Simulation summary

Compound  Theory  Remark  Result
Fd-3m Ge(100) with a Fm-3m LiBr(100) overlayer, coincidence cell 3  r²SCAN+rVV10  -  work of separation W_sep 0.374 J m⁻²; shortest nearest-neighbor distance across the interface 2.63 Å; interface dipole potential step ΔV -0.789 eV
F-43m BN(110) with a Fm-3m La(100) overlayer  r²SCAN+rVV10  this method failed a lab check: work of separation  work of separation W_sep 1.72 J m⁻²
P-3m1 Ge2As2Te5(0001) with a Fm-3m Fe3Al(111) overlayer  r²SCAN+rVV10  this method failed a lab check: work of separation  work of separation W_sep 1.83 J m⁻²
Pm-3m SrZrO3(100) with a Fm-3m SrO(100) overlayer  r²SCAN+rVV10  -  work of separation W_sep 1.21 J m⁻²; shortest nearest-neighbor distance across the interface 2.27 Å; interface dipole potential step ΔV -1.87 eV
Ibam Ba2ZnBi2(010) with a Fm-3m SrSe(100) overlayer  r²SCAN+rVV10  -  work of separation W_sep 0.442 J m⁻²; shortest nearest-neighbor distance across the interface 3.43 Å; interface dipole potential step ΔV -0.122 eV
Im-3m Li(110) on Pnma YFeO3(100)  r²SCAN+rVV10  this method failed a lab check: work of separation  work of separation W_sep 2.00 J m⁻²
P-4m2 InGaAs2(100) [zincblende (110)] with an Imma BaPbO3(001) overlayer  r²SCAN+rVV10  -  work of separation W_sep 1.92 J m⁻²; shortest nearest-neighbor distance across the interface 1.82 Å; interface dipole potential step ΔV 0.67 eV
F-43m ScPdSb(110) with a Pnma CaTiO3(001) overlayer  r²SCAN+rVV10  -  work of separation W_sep 1.53 J m⁻²; shortest nearest-neighbor distance across the interface 1.97 Å; interface dipole potential step ΔV -0.680 eV
F-43m SiC(110) with a Pnma BeAl2O4(010) overlayer  r²SCAN+rVV10  -  work of separation W_sep 2.27 J m⁻²; shortest nearest-neighbor distance across the interface 1.70 Å; interface dipole potential step ΔV -1.29 eV
P2_1/c TaON(100) with a Fm-3m BaTe(100) overlayer  r²SCAN+rVV10  -  work of separation W_sep 1.00 J m⁻²; shortest nearest-neighbor distance across the interface 2.61 Å; interface dipole potential step ΔV -1.29 eV
Ia-3 Y2O3(110) with a Fm-3m GeTe(110) overlayer  r²SCAN+rVV10  -  work of separation W_sep 0.78 J m⁻²; shortest nearest-neighbor distance across the interface 1.85 Å; interface dipole potential step ΔV 1.62 eV
Ir(111) in contact with Re-terminated rhenium diboride-type ReB2(0001)  r²SCAN+rVV10  -  work of separation W_sep 5.68 J m⁻²; work of adhesion W_ad (at most 2γ_metal) 5.68 J m⁻²; wetting angle θ 17 degrees; interfacial distance 2.23 Å
R-3m B(01-12) with a R-3m SrZrN2(10-14) overlayer  r²SCAN+rVV10  -  work of separation W_sep 2.61 J m⁻²; shortest nearest-neighbor distance across the interface 1.52 Å; interface dipole potential step ΔV -2.62 eV
F-43m TiNiSn(110) on F-43m GaSb(110)  r²SCAN+rVV10  -  work of separation W_sep 2.47 J m⁻²; shortest nearest-neighbor distance across the interface 2.50 Å; interface dipole potential step ΔV 0.09 eV
F-43m InAs(111)A with a Fm-3m PbF2(111) overlayer, coincidence cell 3  r²SCAN+rVV10  -  work of separation W_sep 0.737 J m⁻²; shortest nearest-neighbor distance across the interface 2.25 Å; interface dipole potential step ΔV -0.592 eV
R-3m PdCoO2(01-15) with a Fm-3m VN(100) overlayer  r²SCAN+rVV10  -  work of separation W_sep 2.22 J m⁻²; shortest nearest-neighbor distance across the interface 1.99 Å; contact potential difference -1.94 eV
Imma SiB3(110) with a Pnma SrRuO3(010) overlayer  r²SCAN+rVV10  this method failed a lab check: work of separation  work of separation W_sep 3.77 J m⁻²
R-3 CaSnF6(01-12) with a P-3m1 CaMg2N2(0001) overlayer  r²SCAN+rVV10  -  work of separation W_sep 1.12 J m⁻²; shortest nearest-neighbor distance across the interface 1.93 Å; interface dipole potential step ΔV -1.25 eV
P-3m1 Ti2O(01-11) with a P6_3mc MoN(10-10) overlayer  r²SCAN+rVV10  -  work of separation W_sep 4.04 J m⁻²; shortest nearest-neighbor distance across the interface 1.89 Å; contact potential difference 1.24 eV
Pbam Ca2SnO4(010) with a F-43m GaN(111)A overlayer  r²SCAN+rVV10  -  work of separation W_sep 2.49 J m⁻²; shortest nearest-neighbor distance across the interface 1.86 Å; interface dipole potential step ΔV 0.81 eV
P31c Ge3N4(10-10) with a Pm-3m ScAl3(100) overlayer, coincidence cell 2  r²SCAN+rVV10  this method failed a lab check: work of separation  work of separation W_sep 2.58 J m⁻²
I4_1/amd TiO2(101) with a P-3m1 Cs2PtC2(10-10) overlayer  r²SCAN+rVV10  -  work of separation W_sep 0.554 J m⁻²; shortest nearest-neighbor distance across the interface 2.85 Å; interface dipole potential step ΔV -3.52 eV
I4/mcm Ta2Si(101) with a C2/m CuAl(001) overlayer, coincidence cell 2  r²SCAN+rVV10  -  work of separation W_sep 3.79 J m⁻²; shortest nearest-neighbor distance across the interface 2.29 Å; contact potential difference 0.359 eV
P6_3/mmc MoSe2(0001) with a Fm-3m CaS(100) overlayer, coincidence cell 2  r²SCAN+rVV10  -  work of separation W_sep 0.346 J m⁻²; shortest nearest-neighbor distance across the interface 3.54 Å; interface dipole potential step ΔV -0.245 eV
Pm-3m TbHg(110) with a Pm-3m ScPt(110) overlayer  r²SCAN+rVV10  -  work of separation W_sep 2.17 J m⁻²; shortest nearest-neighbor distance across the interface 2.96 Å; contact potential difference 0.00 eV
C2/c BiVO4(010) with an I23 Bi12GeO20(100) overlayer  r²SCAN+rVV10  -  work of separation W_sep 0.780 J m⁻²; shortest nearest-neighbor distance across the interface 2.11 Å
Cmcm NaAlF4(010) with a Fm-3m HoAs(100) overlayer  r²SCAN+rVV10  this method failed a lab check: work of separation  work of separation W_sep 0.295 J m⁻²
Pm-3m BaSnO3(100) with a Fm-3m CaTe(100) overlayer  r²SCAN+rVV10  -  work of separation W_sep 0.98 J m⁻²; shortest nearest-neighbor distance across the interface 2.32 Å; interface dipole potential step ΔV 0.29 eV
P2_1/c SrNb2O6(101) with a Cmcm InVO4(010) overlayer  r²SCAN+rVV10  -  work of separation W_sep 1.50 J m⁻²; shortest nearest-neighbor distance across the interface 2.09 Å; interface dipole potential step ΔV 1.11 eV
Pm-3m BaNbO3(111) with an I4/mmm In(101) overlayer  r²SCAN+rVV10  -  work of separation W_sep 2.10 J m⁻²; shortest nearest-neighbor distance across the interface 2.97 Å; contact potential difference -0.131 eV
Pm-3m Ti3AlC(110) with a P6_3/mmc VP(10-10) overlayer  r²SCAN+rVV10  -  work of separation W_sep 3.63 J m⁻²; shortest nearest-neighbor distance across the interface 2.24 Å; contact potential difference 1.64 eV
C2/m As2Te3(100) with an I4/mmm In(101) overlayer  r²SCAN+rVV10  this method failed a lab check: work of separation  work of separation W_sep 0.45 J m⁻²